Computed values

When double perovskite Ba2CoMoO6 is calculated with harmonic phonons (r2SCAN+U, with PBE+U's Born charges), the centroid of the r2SCAN+U phonon DOS is 304 cm-1, the highest r2SCAN+U phonon frequency is 773 cm-1, the phonon zero-point energy EZP from r2SCAN with a Hubbard U correction is 56.5 meV/atom and the vibrational heat capacity Cv at 298 K from r2SCAN+U harmonic phonons is 203 J/(mol K). When Li6AlCrO4F4 in P2/c is calculated with harmonic phonons (r2SCAN+U, with PBEsol+U's Born charges), the centroid of the r2SCAN+U phonon DOS is 381 cm-1, the highest r2SCAN+U phonon frequency is 762 cm-1, the phonon zero-point energy EZP from r2SCAN with a Hubbard U correction is 70.8 meV/atom and the vibrational heat capacity Cv at 298 K from r2SCAN+U harmonic phonons is 301 J/(mol K). When Li2NiF4 in Pbam is calculated with harmonic phonons (r2SCAN+U, with PBE+U's Born charges), the centroid of the r2SCAN+U phonon DOS is 302 cm-1, the highest r2SCAN+U phonon frequency is 613 cm-1, the phonon zero-point energy EZP from r2SCAN with a Hubbard U correction is 56.2 meV/atom and the vibrational heat capacity Cv at 298 K from r2SCAN+U harmonic phonons is 144.2 J/(mol K). We ran harmonic phonons (r2SCAN+U, with PBEsol+U's Born charges) on CaCoSi2O6 pyroxene and found that its centroid of the r2SCAN+U phonon DOS is 462 cm-1, its highest r2SCAN+U phonon frequency is 1144 cm-1, its phonon zero-point energy EZP from r2SCAN with a Hubbard U correction is 85.9 meV/atom and its vibrational heat capacity Cv at 298 K from r2SCAN+U harmonic phonons is 169 J/(mol K). When LiCo2AlO4 in Pc is calculated with harmonic phonons (r2SCAN+U, with PBEsol+U's Born charges), the centroid of the r2SCAN+U phonon DOS is 396 cm-1, the highest r2SCAN+U phonon frequency is 795 cm-1, the phonon zero-point energy EZP from r2SCAN with a Hubbard U correction is 73.7 meV/atom, the vibrational heat capacity Cv at 298 K from r2SCAN+U harmonic phonons is 144.8 J/(mol K), the Li-projected mean phonon frequency from r2SCAN+U is 427 cm-1 and the 1D u_rms(Li) at 298 K (r2SCAN+U) is 0.102 Å.